Computed values

Crystal & Space group & Functional & Theoretical E$_{g}$ [eV] \\
\hline
Al$_{3}$P$_{2}$Sb & I$\bar{4}$m2, #119 & HSE06@PBE & 1.63 \\